monoclinic Sc6Se3Te2O (C2/m) was studied in DFT (r2SCAN), where its unit-cell volume (Z = 2) equals 496.9 Å³ and its volume per atom equals 20.70 Å³.
Within r²SCAN+U, tetragonal Ni2Mg4SiO8 (I4/mmm) is found to have a volume of the unit cell of 285.0 Å³ and a number of formula units Z of 2.
Within r²SCAN+rVV10, monoclinic AuBa6N2 (C2/m) is found to have a cell volume V (Z = 2) of 697.5 Å³.
Within HSE12s, rhombohedral In2Rh3Sc2 (R-3m) is found to have a volume of the conventional unit cell (hexagonal axes) of 380.9 Å³, a number of atoms in the cell of 21 and a volume per atom of 18.14 Å³.
tetragonal BiPt2La4 (I-42d) was studied in DFT (r2SCAN), where its conventional cell volume (Z = 4) equals 863.2 Å³ and its volume per atom equals 30.83 Å³.
Al8AsP3Sb4 (I-4m2) was studied in PET-MAD-S 1.6 (machine-learned potential), where its cell volume equals 802.2 Å³ and its number of atoms in the cell equals 32.
Within hybrid DFT (HSE06), CdHg3Te4 (R3m) is found to have a volume of the conventional unit cell (hexagonal axes) of 847.3 Å³ and a number of formula units Z of 3.
rhombohedral Au3Cs3Sb2 (R-3m) was studied in DFT (r2SCAN), where its conventional cell volume (hexagonal axes) equals 907.4 Å³ and its number of atoms in the cell equals 24.
rhombohedral platinum monogermanide (R-3m) was studied in r²SCAN+SOC, where its unit cell volume (hexagonal axes, 12 atoms) equals 210.1 Å³.
cubic AlNiMoW (F-43m) was studied in EAM (force field), where its volume of the unit cell (Z = 4) equals 246.5 Å³.
Within r²SCAN+rVV10, TlGa2(BO3)3 (P-62c) is found to have a unit cell volume of 284.7 Å³ and a number of atoms in the cell of 30.
Within DFT (r2SCAN), orthorhombic RbCsTe3 (Cmc2_1) is found to have a cell volume of 891.3 Å³ and a number of formula units Z of 4.
rhombohedral ScLaB2Te6 (R-3) was studied in MACE-MPA-0 (machine-learned potential) (remark: doubtful: it relaxed to a cell whose proportions differ from the given one's by over 8%), where its unit cell volume (hexagonal axes) equals 985.3 Å³ and its number of formula units Z equals 3.
Within DFT-PBEsol, BaCa2S3 (Immm) is found to have a volume of the unit cell of 307.3 Å³ and a number of atoms in the cell of 12.
trigonal Al3PAsSb (P3m1) was studied in DFT (LDA), where its conventional cell volume (Z = 1) equals 142.5 Å³.
Within BEEF-vdW, monoclinic WScMg2O6 (C2/m) is found to have a cell volume (20 atoms) of 228.2 Å³.
monoclinic Al2ScBN4 (Pm) was studied in DFT-PBEsol, where its unit cell volume equals 81.40 Å³ and its number of formula units Z equals 1.
Within hybrid DFT (HSE06), rhombohedral Cd4BeSSe4 (R3m) is found to have a unit cell volume (hexagonal axes, 30 atoms) of 775.3 Å³.
Within r²SCAN+rVV10, La2BiS5 (Pbam) is found to have a unit-cell volume (Z = 2) of 373.1 Å³.
Ti2MoPt (P4/mmm) was studied in hybrid DFT (HSE06), where its unit-cell volume (Z = 1) equals 61.93 Å³.
monoclinic VNbSe5 (Pm) was studied in PBE+D3(BJ), where its volume of the unit cell equals 189.2 Å³ and its number of formula units Z equals 1.
monoclinic Nb4Ag2O11 (C2/m) was studied in SevenNet-0+D3(BJ) (machine-learned potential), where its conventional cell volume equals 489.4 Å³ and its number of atoms in the cell equals 34.
Cs2SrF4 (I4/mmm) was studied in DFT-PBEsol, where its conventional cell volume (Z = 2) equals 328.0 Å³ and its volume per atom equals 23.43 Å³.
monoclinic LiNaCsAs (P2_1/m) was studied in r²SCAN+rVV10, where its volume of the unit cell (Z = 2) equals 236.2 Å³ and its volume per atom equals 29.53 Å³.